First-principles data

Formula; Symmetry; Functional; Remark; Result
FeO12P3TiZn; R3c; r²SCAN+U; -; "root-mean-square displacement of Zn along one axis at 0 K 0.050 Å; root-mean-square displacement of Fe along one axis at 0 K 0.039 Å; root-mean-square displacement of Ti along one axis at 0 K 0.038 Å; root-mean-square displacement of P along one axis at 0 K 0.039 Å; root-mean-square displacement of O along one axis at 0 K 0.059 Å"
CsI4RbSr; I4mm; r²SCAN+rVV10; -; heat of formation -1.78 eV/atom
Ca2MgP2; Cmc21; r²SCAN; -; "E_above_hull 0.0 meV/atom; cohesion energy 3.78 eV/atom; theoretical density 2.35 g/cm³"
CeCl6CuNa; C2/c; r²SCAN+rVV10; -; normalized first moment of the occupied Cl 3p projected density of states about EF -3.17 eV
a-Ge6As6Sb13Se75; -; r²SCAN+rVV10; a learned potential made the glass; "harmonic vibrational heat capacity per unit mass at 100 K 0.216 kJ/(kg K); harmonic vibrational heat capacity per unit mass at 150 K 0.252 kJ/(kg K); harmonic vibrational heat capacity per unit mass at 200 K 0.270 kJ/(kg K); harmonic vibrational heat capacity per unit mass at 250 K 0.279 kJ/(kg K); harmonic vibrational heat capacity per unit mass at room temperature 0.284 kJ/(kg K); harmonic vibrational heat capacity per unit mass at 400 K 0.290 kJ/(kg K)"
Mn2NbTi; P4/mmm; r²SCAN; -; "Ti 3d orbital occupancy per atom 2.9; normalized first moment of the occupied Ti 3d projected density of states about EF -1.71 eV; Nb 4d orbital occupancy per atom 4.4; normalized first moment of the occupied Nb 4d projected density of states about EF -2.54 eV; Mn 3d orbital occupancy per atom 6.0; normalized first moment of the occupied Mn 3d projected density of states about EF -1.59 eV"
Y3Ni4Ga4; Immm; r²SCAN; -; mean formation energy of a set of vacancies 1.46 eV
C2Si2U3; I4/mmm; r²SCAN; -; DOS at the Fermi level 0.55 per eV per atom